{"compound": "Mg3HfTiMnN6", "space_group": "C2", "method": "r²SCAN", "cell volume [Å³]": 240.6, "number of formula units Z": 2, "volume per atom [Å³]": 10.03}
{"compound": "rhombohedral Pb2Mg3S4Se", "space_group": "R3m", "method": "GGA-PBEsol", "cell volume (hexagonal axes) [Å³]": 817.2, "number of atoms in the cell": 30, "volume per atom [Å³]": 27.24}
{"compound": "orthorhombic Ru2Nb3C2N3", "space_group": "Amm2", "method": "LAK", "cell volume (Z = 2) [Å³]": 220.5}
{"compound": "wurtzite gallium antimonide", "space_group": "P63mc", "method": "r²SCAN", "cell volume (Z = 2) [Å³]": 115.3}
{"compound": "cubic V-Mn compound VMn2", "space_group": "Fd-3m", "method": "GGA-PBEsol", "cell volume (Z = 8) [Å³]": 273.8}
{"compound": "trigonal Cs2S (cesium sulfide)", "space_group": "P-3m1", "method": "r2SCAN+rVV10", "cell volume [Å³]": 131.9, "number of formula units Z": 1}
{"compound": "tetragonal magnesium scandium indium nitride (MgSc2InN)", "space_group": "P4/mmm", "method": "rev-vdW-DF2", "cell volume [Å³]": 85.59, "number of formula units Z": 1}
{"compound": "rhombohedral Ga5N2P2As", "space_group": "R3m", "method": "AM05", "cell volume (hexagonal axes) [Å³]": 517.9, "number of atoms in the cell": 30, "volume per atom [Å³]": 17.26}